DFT results

As (arsenic) (Pm-3m) by PBE+D3(BJ) => volume of the unit cell 19.65 Å³, number of atoms in the cell 1, volume per atom 19.65 Å³
PtTe (R-3m) by rev-vdW-DF2 => volume of the unit cell (hexagonal axes, 12 atoms) 277.9 Å³
TiRh5Ga4 (P4/mmm) by r2SCAN => volume of the unit cell 137.8 Å³, number of formula units Z 1
Mn2OCl4 (P-1) by r2SCAN => volume of the unit cell (Z = 1) 149.5 Å³
wurtzite aluminum nitride (P63mc) by PBE => volume of the unit cell 42.49 Å³, number of atoms in the cell 4, volume per atom 10.62 Å³
In4AsN2P (Cm) by PBEsol => volume of the unit cell 328.0 Å³, number of atoms in the cell 16
Sc5Hf5Si6 (Amm2) by r2SCAN+rVV10 => volume of the unit cell 591.4 Å³, number of atoms in the cell 32
MnCuF4 (Pmc21) by r2SCAN+U => volume of the unit cell 159.6 Å³, number of atoms in the cell 12, volume per atom 13.30 Å³
CrIr2Ca3O9 (Cmcm) by PBE+U => volume of the unit cell 722.4 Å³, number of formula units Z 4, volume per atom 12.04 Å³
PtSrBaNa (P3m1) by r2SCAN => volume of the unit cell (Z = 1) 172.6 Å³
InPdPtLa (P-6m2) by PBEsol => volume of the unit cell (Z = 2) 170.8 Å³
α-potassium nitrate (Pnma) by r2SCAN+rVV10 => volume of the unit cell 297.8 Å³, number of formula units Z 4, volume per atom 14.89 Å³
TaC (P3m1) by PET-OMAD-S (machine-learned potential) => volume of the unit cell 275.2 Å³, number of atoms in the cell 20, volume per atom 13.76 Å³
Ag2SbAlTe4 (C2) by PET-OMat-S (machine-learned potential) => volume of the unit cell 556.1 Å³, number of atoms in the cell 16
YTiF6 (Fm-3m) by PBEsol => volume of the unit cell (32 atoms) 560.2 Å³
PtPS (Pbcn) by rev-vdW-DF2 => volume of the unit cell (24 atoms) 450.0 Å³
ZrSn2O4 (P4/nmm) by r2SCAN+rVV10 => volume of the unit cell (Z = 2) 200.3 Å³
Si5Ge3 (P-43m) by Tersoff (force field) => volume of the unit cell 167.6 Å³, number of formula units Z 1
rock-salt vanadium nitride (Fm-3m) by GFN1-xTB (tight binding) => volume of the unit cell (Z = 4) 66.21 Å³, volume per atom 8.276 Å³
CdBaO2 (P4/mmm) by r2SCAN+rVV10 => volume of the unit cell 68.85 Å³, number of atoms in the cell 4
CuAsTe3 (Cmc21) by MACE-MPA-0 (machine-learned potential) => volume of the unit cell 577.6 Å³, number of formula units Z 4
TiMo (Pm-3m) by r2SCAN => volume of the unit cell 31.48 Å³, number of formula units Z 1
NbLaSr2O6 (C2/m) by PBEsol => volume of the unit cell (20 atoms) 298.3 Å³
In2S3 (indium sulfide) (Fddd) by PET-OMAD-S (machine-learned potential) => volume of the unit cell (80 atoms) 1807 Å³, volume per atom 22.58 Å³